First-principles data

Calculations on tetragonal CaFeAsF (at 600 K) with DFT-r2SCAN yield a frequency below which heat is carried in 100 nm grains (50%) of 88 cm-1 and a frequency below which heat is carried in 100 nm grains (90%) of 239 cm-1.
With DFT-r2SCAN, we obtain for HgBeS2 (space group I-42d) (at 300 K) a frequency below which heat is carried in 100 nm grains (50%) of 60 cm-1 and a frequency below which heat is carried in 100 nm grains (90%) of 234 cm-1.